First-principles data

Calculations on Nb$_{6}$Mo$_{5}$Zn (space group Immm) with r²SCAN yield a heat of formation of -0.1 eV per atom. Calculations on hole-type charge carriers in beta-ditin pyrophosphate (space group P$\bar{1}$) with HSE06 + SOC (remark: The holes are so heavy that they may hop rather than move in bands, which the calculation assumes) yield a Seebeck coefficient (1e+18 cm⁻³ doping, 900 K) of 762 μV/K, a Seebeck coefficient (1e+19 cm⁻³ doping, 900 K) of 564 μV/K, a Seebeck coefficient (1e+20 cm⁻³ doping, 900 K) of 365 μV/K and a Seebeck coefficient (1e+21 cm⁻³ doping, 900 K) of 172 μV/K. With HSE, we obtain for Cs2SrBrCl3 (space group Immm) a calculated smallest direct gap of 6.11 eV and a calculated E$_{gap}$ with SO coupling of 5.99 eV. Calculations on P-4m2 AlInAs2(001) [zincblende (100)] on F-43m CdSe(100), fit 4 with HSE (remark: not checked against measurements) yield a valence-band offset (film minus the substrate) of 0.43 eV and a conduction-band offset (film minus the substrate) of 0.45 eV. With a learned potential, we obtain for amorphous Si41Al34Sc25 oxide a mass density ρ$_{m}$ of 2.794 g/cc, a number density of atoms of 76.875 atoms/nm³ and a mean cationic coordination number of 4.551. Calculations on RuIn$_{2}$ (space group P4/mmm) with r²SCAN yield an In quadrupolar coupling constant C$_{Q}$ (absolute value) of 530 MHz and an In NQR frequency ν$_{NQR}$ (highest line) of 86.1 MHz. With r²SCAN, we obtain for La$_{6}$Ge$_{2}$Se$_{3}$S (space group C2) a D$_{calc}$ of 5.955 g/cc, an average nearest-neighbor distance of 3.038 Å, an a-axis lattice constant of 7.519 Å, a unit-cell parameter b of 13.03 Å, a cell length c of 7.517 Å and an interaxial angle β in the conventional cell of 109.1 °. With r²SCAN, we obtain for La$_{3}$Pd$_{2}$Al$_{4}$ (space group C2/m) an unscreened Drude plasma energy of 2.93 eV, a minimum Drude plasma frequency over polarization directions of 2.68 eV, a position of the lowest plasmon resonance of 12.28 eV, a negative of the ratio of the real to the imaginary part of the permittivity at 633 nm of 0.32, a solar energy absorption of an opaque layer of 39 % and a light transmittance τ$_{v}$ of a 10 nm layer of 28 %. With r2SCAN+U, we obtain for Tl2FeHfO6 (space group R3) a Fermi-level DOS including spin-orbit effects of 0.12 per eV per atom. With GGA-PBEsol, we obtain for hafnium(IV) carbide (space group P6$_{3}$/mmc) a DOS within ~0.4 eV of E$_{F}$ of 0.230 states/eV per atom. Calculations on substitutional oxygen on the nitrogen site in cubic trihafnium tetranitride with r2SCAN with HSE06 band edges (remark: further charges may be stable) yield a charge-state transition level (0/+) referenced to the VBM of 1.94 eV and a charge-state transition level (0/+) under the CBM of 0.00 eV. With r2SCAN+rVV10, we obtain for tellurium disulfide (space group Ama2) a heat of formation of 0.1 eV per atom.